r2SCAN gives CsNbO8P2 (11-2) (C2/m) (terminated by 2 O over O) a filled surface states above valence top of 0.94 eV and a tensile surface stress averaged over directions of 0.4 N/m. r2SCAN predicts that Ag2S (silver sulfide) (Cmcm) has an elastic constant (C11) of 118 GPa, an elastic constant (C12) of 55.9 GPa, an elastic constant (C13) of 31.8 GPa, an elastic constant (C22) of 49.8 GPa, an elastic constant (C23) of 18.2 GPa and an elastic constant (C33) of 29.7 GPa. r²SCAN+SOC gives TaPtTe5 (tantalum platinum telluride) (Cmcm) (remark: The undoped crystal's own electrons and holes change the coefficient by 10 μV/K or more up to 10²¹ per cm³ at 300 K, up to 10²¹ at 600 K and up to 10²¹ at 900 K, and the second set's often at heavier doping and lower temperature too. Those values, of which some even have their sign reversed, hang on the overlap, and on giving electrons and holes the same relaxation time. r2SCAN can close a real gap) a undoped Seebeck coefficient (a, 300 K) of 6 μV/K, a undoped Seebeck coefficient (a, 600 K) of 12 μV/K, a undoped Seebeck coefficient (a, 900 K) of 18 μV/K, a undoped Seebeck coefficient (b, 300 K) of 19 μV/K, a undoped Seebeck coefficient (b, 600 K) of 38 μV/K and a undoped Seebeck coefficient (b, 900 K) of 56 μV/K. HSE06 gives SrCu(HF2)F4 (P-1) a calculated band gap of 3.92 eV. r²SCAN+rVV10 predicts that Ca(NH3)2(BH4)2 (Pbcn) has a vibrational free energy (50 K) of 223 meV/atom, a vibrational free energy (100 K) of 222 meV/atom, a vibrational free energy (200 K) of 216 meV/atom, a vibrational free energy (298 K) of 206 meV/atom, a vibrational free energy (600 K) of 155 meV/atom and a vibrational free energy (1000 K) of 50 meV/atom. r²SCAN+rVV10 gives CS2 (Cmce) (pressure: 0.5 GPa) (remark: doubtful) a hole mass (harmonic mean over directions) of 1.022 m_e. r2SCAN gives the (101) surface of HfNiCuSi2 (I-4m2) (ending in Cu over Si) a work function of 4.82 eV. r²SCAN+rVV10 predicts that As3Cr2Cu2O (P4/nmm) has a field gradient Vzz (Cu) of 1.14 ×10²¹ V/m², a field gradient's asymmetry (Cu) of 0.17, a quadrupole coupling size (Cu) of 6.08 MHz, a highest NQR line (Cu) of 3.06 MHz, a field gradient Vzz (O) of -1.98 ×10²¹ V/m² and a field gradient's asymmetry (O) of 0.00. PBEsol+DMFT gives Cr substituting for Cu in Cu2CdSnTe4 (I-42m) (1 in 8) a largest lasting moment of a d shell in the paramagnet of 4.625 μB and a largest instantaneous moment of a d shell of 4.667 μB. learned potential, on a structure that it relaxed and DFT didn't predicts that the (111) face of Fe3NiSi (iron nickel silicide) (P213) has an adsorption energy of C by a learned potential, on a structure that it relaxed and DFT didn't of 1.90 eV, an adsorption energy of O by a learned potential, on a structure that it relaxed and DFT didn't of -1.38 eV and an adsorption energy of C less that of O by a learned potential, on a structure that it relaxed and DFT didn't of 3.29 eV. r2SCAN gives RuAl6 (Cmcm) a vibrational free energy (50 K) of 45 meV/atom, a vibrational free energy (100 K) of 43 meV/atom, a vibrational free energy (200 K) of 31 meV/atom, a vibrational free energy (298 K) of 9 meV/atom, a vibrational free energy (600 K) of -98 meV/atom and a vibrational free energy (1000 K) of -298 meV/atom. r2SCAN gives intermetallic BaPdZnSn2 (P4/nmm) an electrons per atom (filled shells, Sn 5s) of 1.6, a band centre from the Fermi level (filled shells, Sn 5s) of -7.30 eV, an electrons per atom (filled shells, Sn 5p) of 3.3 and a band centre from the Fermi level (filled shells, Sn 5p) of -2.41 eV. r2SCAN gives B19 NbPt ([010]–[001] shear strain: +1.8%) a lowest optical phonon at the zone centre (negative if imaginary) of 83.93 cm⁻¹. r2SCAN predicts that VCrFeSi (vanadium chromium iron silicide) (F-43m) has a permittivity at 633 nm (ε1) of 30 and a permittivity at 633 nm (ε2) of 28. r2SCAN predicts that SrSbO3 (P21/c) has an elastic constant (C44) of 64.5 GPa, an elastic constant (C55) of 55.5 GPa, an elastic constant (C66) of 65.8 GPa, an elastic constant (C15) of -0.7 GPa, an elastic constant (C25) of 7.3 GPa and an elastic constant (C35) of -9.0 GPa. r²SCAN+rVV10 gives Tl2Y2UTe6 (thallium yttrium uranium telluride) (C2/m) an energy above hull of 40 meV/atom, a cohesive energy of 4.28 eV/atom, a density of 6.53 g/cm³ and a formation energy with spin-orbit coupling of -1.121 eV/atom. r²SCAN+rVV10 with HSE06 band edges predicts that a tellurium vacancy defect in F2O3Te2 (P-1) (2i site at (0.12, 0.4, 0.22)) has a transition level above valence band (0/-3) of 2.02 eV, a transition level below conduction band (0/-3) of 2.64 eV, a transition level above valence band (-3/-4) of 2.06 eV and a transition level below conduction band (-3/-4) of 2.60 eV. PBEsol predicts that In2Ga5N7 (indium gallium nitride) (R3m) has a lowest optical phonon at the zone centre (negative if imaginary) of 49.20 cm⁻¹. r2SCAN gives ordered Mg0.8Hg0.2S (001) (I4/m) a surface energy of 0.44 J/m². rVV10 predicts that GeMgO4Zn2 (Pmm2) has a mean electron effective mass of 0.65 electron masses. r2SCAN gives Sr3Al2O6 (strontium aluminum oxide) (R3c) a bulk modulus of 100 GPa. r²SCAN+rVV10 predicts that Ag3SiTe4 (I-42m) (remark: metallic, and in good metals electrons carry most of the heat) has a bulk over shear modulus of 5.55, a longitudinal sound speed of 3.22 km/s, a transverse sound speed of 1.23 km/s, a mean sound speed of 1.39 km/s, a Debye temperature of 133 K and a minimum lattice thermal conductivity of 0.33 W/(m K). HSE06 predicts that BaCl2HgO2Pb (Cm) (constrained to the BaPbHgO2Br2 lattice) (remark: doubtful) has a hole mass (harmonic mean over directions) of 2.176 m_e. r2SCAN predicts that La6Ge2Si (Immm) has a states at the Fermi level of 0.74 per eV per atom. r2SCAN gives intermetallic CaNiPt (Imma) an elastic constant (C44) of 58.2 GPa, an elastic constant (C55) of 66.9 GPa and an elastic constant (C66) of 46.0 GPa. r²SCAN+rVV10 gives SbScTe3 (Pnma) a mean electron effective mass of 0.64 electron masses. HSE06 gives Al2O3-SiO2 glass (molar ratio 49.3:50.7) (remark: a learned potential made the glass) a calculated gap with tail states of 5.548 eV. r2SCAN gives Pd2PtS3 (palladium platinum sulfide) (P42/mmc) (temperature: 300) a lattice thermal conductivity along c at 300 K by the Boltzmann equation in r2SCAN of 18.51 W/(m K) and a rise in the lattice thermal conductivity in r2SCAN at 300 K with one isotope of each element of 8.2 %. r²SCAN with HSE06 band edges gives Sc vacancy in Y3ScO6 (Ia-3) (in the growth that favours it most) a formation energy with Fermi level in mid gap of 2.26 eV. r2SCAN predicts that ScNi4Au (F-43m) has a mean phonon frequency (Sc) of 205 cm-1, a mean phonon frequency (Ni) of 195 cm-1 and a mean phonon frequency (Au) of 88 cm-1. r2SCAN gives Ag5BiS6 (silver bismuth sulfide) (C2/m) an absorption of a small sphere in water (400 to 700 nm) of 25 μm²/μm³ and an absorption of a small sphere in water (700 to 1350 nm) of 6.2 μm²/μm³. r2SCAN predicts that intermetallic CaPdGa3 (I4mm) has an electrons per atom (filled shells, Pd 4d) of 9.3, a band centre from the Fermi level (filled shells, Pd 4d) of -3.51 eV, an electrons per atom (filled shells, Ga 4s) of 1.2, a band centre from the Fermi level (filled shells, Ga 4s) of -6.37 eV, an electrons per atom (filled shells, Ga 4p) of 2.3 and a band centre from the Fermi level (filled shells, Ga 4p) of -3.16 eV.